First-principles data

| Compound | Space group | Functional | Result |
|---|---|---|---|
| ordered MgTe<sub>0.5</sub>Se<sub>0.5</sub> | R3m | r2SCAN+rVV10 and r2SCAN | piezoelectric stress coefficient e<sub>33</sub> maximized over crystal orientation 0.25 C m⁻²; largest longitudinal piezoelectric charge coefficient 5.2 pC/N; largest shear piezoelectric modulus d 8.5 pC/N; magnitude of the hydrostatic piezoelectric coefficient d<sub>h</sub> 0.5 pC/N; maximum longitudinal piezoelectric voltage coefficient 81.7 mV m/N; largest squared electromechanical coupling coefficient for thickness vibration 1.3 % |
| Y<sub>3</sub>WO<sub>6</sub>(BO<sub>3</sub>) | P6<sub>3</sub> | DFT-r2SCAN | piezoelectric stress coefficient e<sub>33</sub> maximized over crystal orientation 0.67 C m⁻²; largest longitudinal piezoelectric charge coefficient 4.7 pC/N; largest shear piezoelectric modulus d 11.0 pC/N; magnitude of the hydrostatic piezoelectric coefficient d<sub>h</sub> 2.2 pC/N; maximum longitudinal piezoelectric voltage coefficient 33.2 mV m/N; largest squared electromechanical coupling coefficient for thickness vibration 1.6 % |
| Y11Nb3O24 | P1 | DFT-r2SCAN | piezoelectric stress coefficient e<sub>33</sub> maximized over crystal orientation 1.44 C m⁻²; largest longitudinal piezoelectric charge coefficient 10.3 pC/N; largest shear piezoelectric modulus d 16.3 pC/N; magnitude of the hydrostatic piezoelectric coefficient d<sub>h</sub> 4.8 pC/N; maximum longitudinal piezoelectric voltage coefficient 46.5 mV m/N; largest squared electromechanical coupling coefficient for thickness vibration 4.7 % |
| ordered Ba<sub>1.5</sub>Sr<sub>0.5</sub>NF | Cm | DFT-r2SCAN | piezoelectric stress coefficient e<sub>33</sub> maximized over crystal orientation 1.92 C m⁻²; largest longitudinal piezoelectric charge coefficient 52.9 pC/N; largest shear piezoelectric modulus d 111 pC/N; magnitude of the hydrostatic piezoelectric coefficient d<sub>h</sub> 4.9 pC/N; maximum longitudinal piezoelectric voltage coefficient 119 mV m/N; largest squared electromechanical coupling coefficient for thickness vibration 11.8 % |
| Zr3GeO8 | I-42m | DFT-r2SCAN | piezoelectric stress coefficient e<sub>33</sub> maximized over crystal orientation 1.96 C m⁻²; largest longitudinal piezoelectric charge coefficient 31.6 pC/N; largest shear piezoelectric modulus d 78.9 pC/N; magnitude of the hydrostatic piezoelectric coefficient d<sub>h</sub> 0.0 pC/N; maximum longitudinal piezoelectric voltage coefficient 104 mV m/N; largest squared electromechanical coupling coefficient for thickness vibration 6.1 % |
| FePdTeO<sub>6</sub> | P4<sub>2</sub>nm | PBEsol+U | piezoelectric stress coefficient e<sub>33</sub> maximized over crystal orientation 0.48 C m⁻²; largest longitudinal piezoelectric charge coefficient 4.5 pC/N; largest shear piezoelectric modulus d 6.7 pC/N; magnitude of the hydrostatic piezoelectric coefficient d<sub>h</sub> 2.1 pC/N; maximum longitudinal piezoelectric voltage coefficient 25.2 mV m/N; largest squared electromechanical coupling coefficient for thickness vibration 0.4 % |
| MnZrF<sub>6</sub>·5H<sub>2</sub>O | C2 | r2SCAN+U+rVV10 and HSE06 | piezoelectric stress coefficient e<sub>33</sub> maximized over crystal orientation 0.14 C m⁻² |
| BiAsN | Cm | r2SCAN+rVV10 and r2SCAN | piezoelectric stress coefficient e<sub>33</sub> maximized over crystal orientation 0.10 C m⁻²; magnitude of the hydrostatic piezoelectric coefficient d<sub>h</sub> 5.5 pC/N; largest squared electromechanical coupling coefficient for thickness vibration 1.3 %; maximum e<sub>31</sub>,f 0.13 C m⁻²; highest figure of merit for piezoelectric energy harvesting 0.41 GPa |
| LaAuSn | F-43m | DFT-r2SCAN | piezoelectric stress coefficient e<sub>33</sub> maximized over crystal orientation 0.39 C m⁻²; largest longitudinal piezoelectric charge coefficient 7.5 pC/N; largest shear piezoelectric modulus d 13.1 pC/N; magnitude of the hydrostatic piezoelectric coefficient d<sub>h</sub> 0.0 pC/N; maximum longitudinal piezoelectric voltage coefficient 31.9 mV m/N; largest squared electromechanical coupling coefficient for thickness vibration 0.6 % |
| MgZn<sub>2</sub>WN<sub>4</sub> | I-42m | DFT-r2SCAN | piezoelectric stress coefficient e<sub>33</sub> maximized over crystal orientation 0.39 C m⁻²; largest longitudinal piezoelectric charge coefficient 2.1 pC/N; largest shear piezoelectric modulus d 5.6 pC/N; magnitude of the hydrostatic piezoelectric coefficient d<sub>h</sub> 0.0 pC/N; maximum longitudinal piezoelectric voltage coefficient 21.1 mV m/N; largest squared electromechanical coupling coefficient for thickness vibration 0.5 % |
| Cu2CoSnS4 | I-42m | r2SCAN and PBEsol+U | piezoelectric stress coefficient e<sub>33</sub> maximized over crystal orientation 0.03 C m⁻²; largest longitudinal piezoelectric charge coefficient 0.4 pC/N; largest shear piezoelectric modulus d 1.1 pC/N; magnitude of the hydrostatic piezoelectric coefficient d<sub>h</sub> 0.0 pC/N; maximum longitudinal piezoelectric voltage coefficient 2.9 mV m/N; largest squared electromechanical coupling coefficient for thickness vibration 0.0 % |
| ScSbSe<sub>3</sub> | R3m | r2SCAN+rVV10 and r2SCAN | piezoelectric stress coefficient e<sub>33</sub> maximized over crystal orientation 1.50 C m⁻²; largest longitudinal piezoelectric charge coefficient 20.5 pC/N; largest shear piezoelectric modulus d 38.2 pC/N; magnitude of the hydrostatic piezoelectric coefficient d<sub>h</sub> 19.4 pC/N; maximum longitudinal piezoelectric voltage coefficient 124 mV m/N; largest squared electromechanical coupling coefficient for thickness vibration 11.1 % |